## Cl1 O3 Se1 Sm1 (space group Pnma)
DFT-r2SCAN results
isochoric heat capacity (50 K): 37.2 J/(mol K)
isochoric heat capacity (100 K): 71.4 J/(mol K)
isochoric heat capacity (200 K): 105.0 J/(mol K)
isochoric heat capacity (298 K): 121.2 J/(mol K)
isochoric heat capacity (600 K): 140.4 J/(mol K)
isochoric heat capacity (1000 K): 145.8 J/(mol K)

## Ag2SnCl6 (space group R-3)
r2SCAN+rVV10 results
isochoric heat capacity (50 K): 88.2 J/(mol K)
isochoric heat capacity (100 K): 152.1 J/(mol K)
isochoric heat capacity (200 K): 198.9 J/(mol K)
isochoric heat capacity (298 K): 212.4 J/(mol K)
isochoric heat capacity (600 K): 221.4 J/(mol K)
isochoric heat capacity (1000 K): 223.2 J/(mol K)

## Sr4SiP4 (space group P42/nmc)
r2SCAN+rVV10 results
isochoric heat capacity (50 K): 62.1 J/(mol K)
isochoric heat capacity (100 K): 133.2 J/(mol K)
isochoric heat capacity (200 K): 189.0 J/(mol K)
isochoric heat capacity (298 K): 206.1 J/(mol K)
isochoric heat capacity (600 K): 219.6 J/(mol K)
isochoric heat capacity (1000 K): 222.3 J/(mol K)

## Cu2ZnSiTe2S2 (space group C2)
DFT-r2SCAN results
isochoric heat capacity (50 K): 63.2 J/(mol K)
isochoric heat capacity (100 K): 120.0 J/(mol K)
isochoric heat capacity (200 K): 167.2 J/(mol K)
isochoric heat capacity (298 K): 183.2 J/(mol K)
isochoric heat capacity (600 K): 195.2 J/(mol K)
isochoric heat capacity (1000 K): 197.6 J/(mol K)

## ZnBeS2 (space group R3m)
DFT-r2SCAN results
isochoric heat capacity (50 K): 13.6 J/(mol K)
isochoric heat capacity (100 K): 36.0 J/(mol K)
isochoric heat capacity (200 K): 68.4 J/(mol K)
isochoric heat capacity (298 K): 82.4 J/(mol K)
isochoric heat capacity (600 K): 94.8 J/(mol K)
isochoric heat capacity (1000 K): 98.0 J/(mol K)

## Cr1 Se6 V3 (space group P-1)
DFT-r2SCAN results
isochoric heat capacity (50 K): 72 J/(mol K)
isochoric heat capacity (100 K): 160 J/(mol K)
isochoric heat capacity (200 K): 220 J/(mol K)
isochoric heat capacity (298 K): 235 J/(mol K)
isochoric heat capacity (600 K): 246 J/(mol K)
isochoric heat capacity (1000 K): 248 J/(mol K)

## YOCl (space group R-3m)
r2SCAN+rVV10 results
isochoric heat capacity (50 K): 10.5 J/(mol K)
isochoric heat capacity (100 K): 31.8 J/(mol K)
isochoric heat capacity (200 K): 54.6 J/(mol K)
isochoric heat capacity (298 K): 63.9 J/(mol K)
isochoric heat capacity (600 K): 71.7 J/(mol K)
isochoric heat capacity (1000 K): 73.8 J/(mol K)

## F1 Na5 O16 Si4 Y4 (space group I-4)
DFT-r2SCAN results
isochoric heat capacity (50 K): 81 J/(mol K)
isochoric heat capacity (100 K): 249 J/(mol K)
isochoric heat capacity (200 K): 447 J/(mol K)
isochoric heat capacity (298 K): 552 J/(mol K)
isochoric heat capacity (600 K): 678 J/(mol K)
isochoric heat capacity (1000 K): 720 J/(mol K)

## Au1 Rb1 S1 (space group Cmcm)
r2SCAN+rVV10 results
isochoric heat capacity (50 K): 39.9 J/(mol K)
isochoric heat capacity (100 K): 55.2 J/(mol K)
isochoric heat capacity (200 K): 67.2 J/(mol K)
isochoric heat capacity (298 K): 70.8 J/(mol K)
isochoric heat capacity (600 K): 73.8 J/(mol K)
isochoric heat capacity (1000 K): 74.4 J/(mol K)

## CaO2 (space group Pna21)
DFT-r2SCAN results
isochoric heat capacity (50 K): 5.4 J/(mol K)
isochoric heat capacity (100 K): 24.6 J/(mol K)
isochoric heat capacity (200 K): 49.5 J/(mol K)
isochoric heat capacity (298 K): 59.7 J/(mol K)
isochoric heat capacity (600 K): 69.9 J/(mol K)
isochoric heat capacity (1000 K): 72.9 J/(mol K)

## SrCuInSe3 (space group P21/m)
r2SCAN+rVV10 results
isochoric heat capacity (50 K): 63.0 J/(mol K)
isochoric heat capacity (100 K): 114.0 J/(mol K)
isochoric heat capacity (200 K): 139.2 J/(mol K)
isochoric heat capacity (298 K): 144.6 J/(mol K)
isochoric heat capacity (600 K): 148.2 J/(mol K)
isochoric heat capacity (1000 K): 149.4 J/(mol K)

## Ag1 B1 O6 Si2 (space group C2/c)
DFT-r2SCAN results
isochoric heat capacity (50 K): 28 J/(mol K)
isochoric heat capacity (100 K): 60 J/(mol K)
isochoric heat capacity (200 K): 113 J/(mol K)
isochoric heat capacity (298 K): 151 J/(mol K)
isochoric heat capacity (600 K): 210 J/(mol K)
isochoric heat capacity (1000 K): 233 J/(mol K)